Computed values

Formula  Space group  Functional  Unit cell volume [Å³]  Number of formula units Z
In2V3TiC2  P3m1, trigonal  r2SCAN  108.9  1